DFT results

formula	space group	experiment	method	result
Ta$_2$InB	P6$_3$/mmc	-	DFT-r2SCAN	distance to the convex hull 7 meV/atom; cohesive energy 6.58 eV per atom; N(E$_F$) 0.23 per eV per atom; unenhanced Sommerfeld coefficient γ 2.12 mJ/(mol K²); density ρ 12.48 g/cm³; formation enthalpy with spin-orbit coupling -0.467 eV per atom
Ba3Mg7Sn4	C2/m	-	DFT-r2SCAN	distance to the convex hull 46 meV/atom; cohesive energy 2.68 eV per atom; N(E$_F$) 0.33 per eV per atom; unenhanced Sommerfeld coefficient γ 10.8 mJ/(mol K²); density ρ 4.27 g/cm³; formation enthalpy with spin-orbit coupling -0.462 eV per atom
BaLaIn$_4$	F$\bar{4}$3m	-	DFT-r2SCAN	distance to the convex hull 90 meV/atom; cohesive energy 3.17 eV per atom; N(E$_F$) 0.48 per eV per atom; unenhanced Sommerfeld coefficient γ 6.84 mJ/(mol K²); density ρ 7.03 g/cm³
KCu$_3$Cl$_6$	C2/m	-	r2SCAN+U	distance to the convex hull 49 meV/atom; N(E$_F$) 0.23 per eV per atom; unenhanced Sommerfeld coefficient γ 5.4 mJ/(mol K²); density ρ 3.28 g/cm³
RbAg2(CO3)2	P-1	-	DFT-r2SCAN	distance to the convex hull 50 meV/atom; cohesive energy 4.66 eV per atom; N(E$_F$) 0.21 per eV per atom; unenhanced Sommerfeld coefficient γ 5.5 mJ/(mol K²); density ρ 4.07 g/cm³
Nb$_2$RuPt	P4/mmm	-	DFT-r2SCAN	distance to the convex hull 41 meV/atom; cohesive energy 6.68 eV per atom; N(E$_F$) 0.79 per eV per atom; unenhanced Sommerfeld coefficient γ 7.48 mJ/(mol K²); density ρ 12.56 g/cm³; formation enthalpy with spin-orbit coupling -0.469 eV per atom
tantalum digermanide (TaGe2)	I4/mmm	TaGe2 (CrSi2 type, P6222): density = 11.392 g/cm³ (X-ray density)	DFT-r2SCAN	distance to the convex hull 77 meV/atom; cohesive energy 5.38 eV per atom; N(E$_F$) 0.25 per eV per atom; unenhanced Sommerfeld coefficient γ 1.77 mJ/(mol K²); density ρ 11.22 g/cm³; formation enthalpy with spin-orbit coupling -0.146 eV per atom
Y$_4$MgZn$_5$	P4/mmm	-	DFT-r2SCAN	distance to the convex hull 61 meV/atom; cohesive energy 2.88 eV per atom; N(E$_F$) 0.73 per eV per atom; unenhanced Sommerfeld coefficient γ 17.1 mJ/(mol K²); density ρ 5.43 g/cm³